First-principles data

Q: What does r2SCAN+rVV10 give for TaTe₄ in P4/ncc?
A: The vibrational entropy (50 K) is 31.5 J/(mol K), the vibrational entropy (100 K) is 86.5 J/(mol K), the vibrational entropy (200 K) is 162.0 J/(mol K), the vibrational entropy (298 K) is 210.0 J/(mol K), the vibrational entropy (600 K) is 295.5 J/(mol K) and the vibrational entropy (1000 K) is 359.0 J/(mol K).

Q: What does r²SCAN give for AlInSr₂O₅ in Cmc2₁?
A: The vibrational entropy (50 K) is 13.5 J/(mol K), the vibrational entropy (100 K) is 49.5 J/(mol K), the vibrational entropy (200 K) is 126.9 J/(mol K), the vibrational entropy (298 K) is 191.7 J/(mol K), the vibrational entropy (600 K) is 329.4 J/(mol K) and the vibrational entropy (1000 K) is 440.1 J/(mol K).

Q: What does r²SCAN give for Sc₄N₂Se₃ in C2/m?
A: The vibrational entropy (50 K) is 18.0 J/(mol K), the vibrational entropy (100 K) is 67.5 J/(mol K), the vibrational entropy (200 K) is 162.0 J/(mol K), the vibrational entropy (298 K) is 234.0 J/(mol K), the vibrational entropy (600 K) is 377.1 J/(mol K) and the vibrational entropy (1000 K) is 488.7 J/(mol K).

Task: estimate the r²SCAN result for La3Os2O10 in C2/m.
Answer: vibrational entropy (50 K) 28 J/(mol K), vibrational entropy (100 K) 93 J/(mol K), vibrational entropy (200 K) 219 J/(mol K), vibrational entropy (298 K) 326 J/(mol K), vibrational entropy (600 K) 554 J/(mol K) and vibrational entropy (1000 K) 736 J/(mol K)

Task: estimate the r2SCAN+rVV10 result for Ga₂Mg₂Se₃S₂ in P3̄m1.
Answer: vibrational entropy (50 K) 27.0 J/(mol K), vibrational entropy (100 K) 90.0 J/(mol K), vibrational entropy (200 K) 200.7 J/(mol K), vibrational entropy (298 K) 279.0 J/(mol K), vibrational entropy (600 K) 429.3 J/(mol K) and vibrational entropy (1000 K) 541.8 J/(mol K)

Q: What does r²SCAN give for NdCoSi3 in I4mm?
A: The vibrational entropy (50 K) is 8.0 J/(mol K), the vibrational entropy (100 K) is 34.0 J/(mol K), the vibrational entropy (200 K) is 88.0 J/(mol K), the vibrational entropy (298 K) is 130.0 J/(mol K), the vibrational entropy (600 K) is 211.5 J/(mol K) and the vibrational entropy (1000 K) is 274.0 J/(mol K).

Q: What does r²SCAN give for NdAsO4 in I41/a?
A: The vibrational entropy (50 K) is 6.6 J/(mol K), the vibrational entropy (100 K) is 28.2 J/(mol K), the vibrational entropy (200 K) is 75.0 J/(mol K), the vibrational entropy (298 K) is 114.6 J/(mol K), the vibrational entropy (600 K) is 202.2 J/(mol K) and the vibrational entropy (1000 K) is 273.6 J/(mol K).

Q: What does r2SCAN+U give for Ba3NiIr2O9 in P63/mmc?
A: The vibrational entropy (50 K) is 36 J/(mol K), the vibrational entropy (100 K) is 118 J/(mol K), the vibrational entropy (200 K) is 267 J/(mol K), the vibrational entropy (298 K) is 381 J/(mol K), the vibrational entropy (600 K) is 616 J/(mol K) and the vibrational entropy (1000 K) is 802 J/(mol K).

Task: estimate the r²SCAN result for TaLiO₃ in P1̄.
Answer: vibrational entropy (50 K) 7.5 J/(mol K), vibrational entropy (100 K) 22.5 J/(mol K), vibrational entropy (200 K) 58.5 J/(mol K), vibrational entropy (298 K) 91.0 J/(mol K), vibrational entropy (600 K) 164.5 J/(mol K) and vibrational entropy (1000 K) 225.0 J/(mol K)
Measurements on TaLiO3 (hexagonal, R3c) find a standard entropy of 90 J/(mol K) (298 K).

Task: estimate the r²SCAN result for hexagonal Co₃N.
Answer: vibrational entropy (50 K) 4.4 J/(mol K), vibrational entropy (100 K) 23.2 J/(mol K), vibrational entropy (200 K) 63.2 J/(mol K), vibrational entropy (298 K) 94.0 J/(mol K), vibrational entropy (600 K) 157.2 J/(mol K) and vibrational entropy (1000 K) 206.4 J/(mol K)

Task: estimate the r²SCAN result for cassiterite (SnO₂).
Answer: vibrational entropy (50 K) 2.4 J/(mol K), vibrational entropy (100 K) 11.4 J/(mol K), vibrational entropy (200 K) 33.3 J/(mol K), vibrational entropy (298 K) 52.8 J/(mol K), vibrational entropy (600 K) 96.9 J/(mol K) and vibrational entropy (1000 K) 132.9 J/(mol K)
Experimentally, it has a standard entropy of 49.04 J/(mol K) (298.15 K).

Task: estimate the r²SCAN result for ZnSe2O5 in Pbcn.
Answer: vibrational entropy (50 K) 15.2 J/(mol K), vibrational entropy (100 K) 52.8 J/(mol K), vibrational entropy (200 K) 124.0 J/(mol K), vibrational entropy (298 K) 180.8 J/(mol K), vibrational entropy (600 K) 300.8 J/(mol K) and vibrational entropy (1000 K) 397.6 J/(mol K)

Q: What does r²SCAN give for IrLiK₃O₄ in C2/c?
A: The vibrational entropy (50 K) is 27.0 J/(mol K), the vibrational entropy (100 K) is 81.0 J/(mol K), the vibrational entropy (200 K) is 172.8 J/(mol K), the vibrational entropy (298 K) is 241.2 J/(mol K), the vibrational entropy (600 K) is 381.6 J/(mol K) and the vibrational entropy (1000 K) is 492.3 J/(mol K).

Task: estimate the r²SCAN result for TlBSe3 in Cc.
Answer: vibrational entropy (50 K) 51.5 J/(mol K), vibrational entropy (100 K) 97.0 J/(mol K), vibrational entropy (200 K) 158.5 J/(mol K), vibrational entropy (298 K) 200.0 J/(mol K), vibrational entropy (600 K) 281.0 J/(mol K) and vibrational entropy (1000 K) 343.0 J/(mol K)

Task: estimate the r²SCAN result for InPO4·2H2O in P21/c.
Answer: vibrational entropy (50 K) 12 J/(mol K), vibrational entropy (100 K) 43 J/(mol K), vibrational entropy (200 K) 108 J/(mol K), vibrational entropy (298 K) 164 J/(mol K), vibrational entropy (600 K) 300 J/(mol K) and vibrational entropy (1000 K) 422 J/(mol K)

Task: estimate the r2SCAN+rVV10 result for 6H-CdI₂ in P3̄m1.
Answer: vibrational entropy (50 K) 38.1 J/(mol K), vibrational entropy (100 K) 78.6 J/(mol K), vibrational entropy (200 K) 127.2 J/(mol K), vibrational entropy (298 K) 156.3 J/(mol K), vibrational entropy (600 K) 208.2 J/(mol K) and vibrational entropy (1000 K) 246.3 J/(mol K)
When CdI2 (hexagonal) is measured, the standard entropy is 161.1 J/(mol K) (298 K).

Q: What does r2SCAN+U give for Co₂ZnSbO₆ in P1?
A: The vibrational entropy (50 K) is 9 J/(mol K), the vibrational entropy (100 K) is 41 J/(mol K), the vibrational entropy (200 K) is 118 J/(mol K), the vibrational entropy (298 K) is 187 J/(mol K), the vibrational entropy (600 K) is 337 J/(mol K) and the vibrational entropy (1000 K) is 459 J/(mol K).

Task: estimate the r2SCAN+rVV10 result for NiSiSe₃ in C2/m.
Answer: vibrational entropy (50 K) 20.5 J/(mol K), vibrational entropy (100 K) 56.0 J/(mol K), vibrational entropy (200 K) 115.0 J/(mol K), vibrational entropy (298 K) 158.0 J/(mol K), vibrational entropy (600 K) 240.0 J/(mol K) and vibrational entropy (1000 K) 302.5 J/(mol K)

Q: What does r2SCAN+rVV10 give for PtSeS in C2/m?
A: The vibrational entropy (50 K) is 8.4 J/(mol K), the vibrational entropy (100 K) is 26.7 J/(mol K), the vibrational entropy (200 K) is 61.8 J/(mol K), the vibrational entropy (298 K) is 87.6 J/(mol K), the vibrational entropy (600 K) is 137.4 J/(mol K) and the vibrational entropy (1000 K) is 174.9 J/(mol K).

Task: estimate the r²SCAN result for AlCu₂YSr₂O₇ in Ima2.
Answer: vibrational entropy (50 K) 20 J/(mol K), vibrational entropy (100 K) 75 J/(mol K), vibrational entropy (200 K) 192 J/(mol K), vibrational entropy (298 K) 287 J/(mol K), vibrational entropy (600 K) 488 J/(mol K) and vibrational entropy (1000 K) 646 J/(mol K)

Task: estimate the r²SCAN result for CaGe₃ in I4/mmm.
Answer: vibrational entropy (50 K) 19.6 J/(mol K), vibrational entropy (100 K) 59.6 J/(mol K), vibrational entropy (200 K) 118.4 J/(mol K), vibrational entropy (298 K) 156.0 J/(mol K), vibrational entropy (600 K) 224.4 J/(mol K) and vibrational entropy (1000 K) 275.2 J/(mol K)

Q: What does r2SCAN+rVV10 give for Y₂Se₃ in Fddd?
A: The vibrational entropy (50 K) is 21.0 J/(mol K), the vibrational entropy (100 K) is 67.5 J/(mol K), the vibrational entropy (200 K) is 139.0 J/(mol K), the vibrational entropy (298 K) is 185.5 J/(mol K), the vibrational entropy (600 K) is 270.5 J/(mol K) and the vibrational entropy (1000 K) is 334.0 J/(mol K).

Q: What does r²SCAN give for rhombohedral In₂O₃?
A: The vibrational entropy (50 K) is 6.5 J/(mol K), the vibrational entropy (100 K) is 25.5 J/(mol K), the vibrational entropy (200 K) is 67.5 J/(mol K), the vibrational entropy (298 K) is 104.0 J/(mol K), the vibrational entropy (600 K) is 180.5 J/(mol K) and the vibrational entropy (1000 K) is 242.0 J/(mol K).
In experiments on In2O3 (R-3c), the standard entropy is 107.95 J/(mol K) (α, 298 K).

Q: What does r2SCAN+rVV10 give for In₂BiSbTe₄ in P2/m?
A: The vibrational entropy (50 K) is 93.6 J/(mol K), the vibrational entropy (100 K) is 204.8 J/(mol K), the vibrational entropy (200 K) is 335.2 J/(mol K), the vibrational entropy (298 K) is 412.8 J/(mol K), the vibrational entropy (600 K) is 552.0 J/(mol K) and the vibrational entropy (1000 K) is 653.6 J/(mol K).